Calculated properties

compound, space group, theory, remark, magnetic moment [μB per formula unit]
ZrCoNiSi2, I-4m2, DFT-LDA, -, 0.43
ScFeC2, Amm2, HSE, other calculations of this phase find no net moment, 1.65
Li4MgCdAs2Te, P3m1, r2SCAN+rVV10, -, 0.00
beta-ErH2, Fm-3m, PBEsol+SOC, other calculations of this phase find no net moment, 2.37
Sr2Cu3O5, Cmmm, r2SCAN+rVV10, -, 0.00
ScVO3, R-3, r²SCAN, the magnetic order is undecided, 2.0
Pu4BiPb3, Pm-3m, v2-sregTM, not the ground state, 20.99
Cs2ZrSnTe4, P2/m, r2SCAN+rVV10, -, 0.00
BaCaSi, Pnma, r²SCAN, -, 0.00
Fe3Co3Ni4, P3m1, HSE12s, another spin order may be lower, 19.59
Ca6Ta7N14, R-3, r²SCAN, -, 0.00
MnCuTe2, P-3m1, GGA-PBEsol, another spin order may be lower, 3.75
Mn6SiGe3, R3m, GGA-PBEsol, another spin order may be lower, 5.99
Mn6Bi3SeS2, C2/m, GGA-PBEsol, another spin order may be lower, 20.29
NaYOs3Si3, P4/nmm, r²SCAN, the magnetic order is undecided, 0.20
K5CoP2, P63/mmc, GGA-PBE, another spin order may be lower, 2.02